Simulation summary

r2SCAN+rVV10 gives Cs<sub>2</sub>NpSe<sub>3</sub> (C2/m, no. 12) a ⟨q<sub>Bader</sub>⟩(Cs) of 0.77 e, a ⟨q<sub>Bader</sub>⟩(Np) of 1.93 e and a ⟨q<sub>Bader</sub>⟩(Se) of -1.16 e.